First-principles data

Crystal & Symmetry & Case & Method & Remark & Result \\
\hline
triclinic NiGaO$_3$ & P$\bar{1}$ & T/K = 600 & r2SCAN+U & - & median free path of the heat carriers 22 nm; median group velocity v$_g$ of the heat carriers 3.8 km/s; median lifetime of the phonons responsible for heat conduction 4.5 ps \\
orthorhombic Cu$_2$CdSnO$_4$ & Imm2 & - & SCAN & not the ground state & net spin moment 0.3 μB/atom \\
Nb4AlC2As & P-6m2 & neutral Al interstitial, 32-atom cell, from the pure elements & HSE06 & doubtful: it includes the strain energy of another functional's geometry & energy of formation 1.1 eV \\
RbTbS2 & R-3m & - & r2SCAN+rVV10 & - & minimum Tb–S interatomic distance 2.77 angstrom; minimum Rb–S interatomic distance 3.30 angstrom \\
zinc-blende CdTe & F-43m & Br on Te's site & HSE06 & shallow levels aren't counted & only thermodynamically stable charge state 1 e \\
orthorhombic MgAuIn$_2$ & Cmcm & - & r2SCAN & - & average volume per atom 22 A^3/atom \\
BaAg2Sn & R-3m & - & HSE06 & - & computed VBM–CBM gap 0.0 eV \\
tetragonal Dy$_2$O$_2$Te & I4/mmm & - & HSE06 & 4f levels left out & computed lowest direct bandgap 2.96 eV; computed SOC-corrected band gap 1.64 eV \\